## double perovskite Sr2AlNbO6, calculated at 300 K
r2SCAN results
third-order force as a percentage of the second-order force for classical thermal displacements: 12
four-phonon percentage of the total scattering rate of heat-carrying phonons: 17
tunnelling contribution as a percentage of thermal conductivity: 9